Computed values

1. Rb2ThCl4IBr (space group Cm): r²SCAN cell volume V (18 atoms) 654.9 Å³
2. C15H12F2O2 (space group P-1): r2SCAN+rVV10 cell volume V 591.5 Å³, number of atoms in the cell 62
3. In3GaAs4 (space group Pmm2): HSE cell volume V 216.0 Å³, number of atoms in the cell 8
4. Zr3S4 (space group Cmmm): r²SCAN cell volume V (14 atoms) 276.1 Å³
5. Zn3Ta2O8 (space group C2/c): r2SCAN0 cell volume V (Z = 4) 629.2 Å³, volume per atom 12.10 Å³
6. TaWSe2Te2 (space group P3m1): r2SCAN+rVV10 cell volume V 143.8 Å³, number of formula units Z 1
7. LaPdAs (space group I4_1md): SevenNet-l3i5 (machine-learned potential) cell volume V 277.5 Å³, number of formula units Z 4, volume per atom 23.12 Å³
8. LiCaAuAl (space group F-43m): SevenNet-l3i5 (machine-learned potential) cell volume V 303.8 Å³, number of atoms in the cell 16
9. RuB (space group P-6m2): r²SCAN cell volume V 20.10 Å³, number of formula units Z 1
10. geikielite (MgTiO3): MACE-MPA-0 (a learned potential that was trained on PBE), at its own relaxed structure and not DFT's cell volume V (hexagonal axes) 319.2 Å³, number of atoms in the cell 30, volume per atom 10.64 Å³
11. CO2 (space group Pbcn): BEEF-vdW cell volume V 196.0 Å³, number of atoms in the cell 12, volume per atom 16.33 Å³
12. scheelite GdAsO4: r²SCAN cell volume V (Z = 4) 289.4 Å³
13. Sr2CaRuO6 (space group Fm-3m): HSE (remark: not the ground state) cell volume V (Z = 4) 547.3 Å³
14. VPd2Cu (space group I4/mmm): r²SCAN cell volume V 110.2 Å³, number of formula units Z 2, volume per atom 13.77 Å³
15. In2Sb2SeSTe4 (space group P2/m): LDA cell volume V 279.9 Å³, number of atoms in the cell 10, volume per atom 27.99 Å³
16. ZnCd3Te4 (space group P-43m): PET-OMAD-S (machine-learned potential) cell volume V 260.6 Å³, number of atoms in the cell 8